DFT results

Calculations on Sr2MnGaSe5 (space group Cmc2_1) with r2SCAN+rVV10 yield a convex hull distance ΔE_hull of 61 meV atom⁻¹, a cohesion energy of 4.09 eV atom⁻¹, a density of states at the Fermi level of 0.37 per eV per atom, a bare Sommerfeld coefficient of 7.92 mJ/(mol K²) and a D_calc of 5.14 g cm⁻³.
With r2SCAN, we obtain for ScHfGe2 (space group Amm2) a convex hull distance ΔE_hull of 6 meV atom⁻¹, a cohesion energy of 5.32 eV atom⁻¹, a density of states at the Fermi level of 0.34 per eV per atom, a bare Sommerfeld coefficient of 3.16 mJ/(mol K²), a D_calc of 8.26 g cm⁻³ and an E_form (SOC) of -0.786 eV atom⁻¹.
With r2SCAN, we obtain for Y3Mg3AgAu2 (space group P-62m) a convex hull distance ΔE_hull of 0.0 meV atom⁻¹, a cohesion energy of 3.62 eV atom⁻¹, a density of states at the Fermi level of 0.74 per eV per atom, a bare Sommerfeld coefficient of 15.75 mJ/(mol K²), a D_calc of 6.79 g cm⁻³ and an E_form (SOC) of -0.616 eV atom⁻¹.
Calculations on half-Heusler LuPdBi (space group F-43m) with r2SCAN yield a convex hull distance ΔE_hull of 0.0 meV atom⁻¹, a cohesion energy of 4.53 eV atom⁻¹, a density of states at the Fermi level of 0.013 per eV per atom, a bare Sommerfeld coefficient of 0.09 mJ/(mol K²), a D_calc of 11.3 g cm⁻³ and an E_form (SOC) of -0.919 eV atom⁻¹.